Calculations on the (10-10) surface of Th5Pb4 (P63/mcm) with r2SCAN (remark: on (10−10), nearest to Th) yield an EFS(H2 dissociation, adjacent fragments, r²SCAN) of -1.24 eV.